- Al2Pt [I4/mmm]: PBEsol volume of the unit cell (Z = 2) 89.38 Å³
- β-tin-type InSb [I-4m2]: r2SCAN volume of the unit cell 110.4 Å³, number of atoms in the cell 4
- K2BrI [P4/mmm]: PBE volume of the unit cell (4 atoms) 168.8 Å³
- Gd2Ir3Ga9 [Cmcm]: PBE+U volume of the unit cell (Z = 4) 960.4 Å³, volume per atom 17.15 Å³
- Ni4O(PO4)2 [P-1]: r2SCAN+U volume of the unit cell 327.3 Å³, number of atoms in the cell 30
- NiPt [C2/m]: EAM (force field) volume of the unit cell 50.62 Å³, number of atoms in the cell 4
- YRh2Zn3 [P6/mmm]: PET-OMAD-S (machine-learned potential) volume of the unit cell (Z = 1) 96.61 Å³
- BeCu2SnSe4 [Aem2]: r2SCAN volume of the unit cell 697.3 Å³, number of atoms in the cell 32